Within r2SCAN meta-GGA, orthorhombic La4GaSn3 [Pmm2] is found to have a formation energy per atom of -0.87 eV/atom.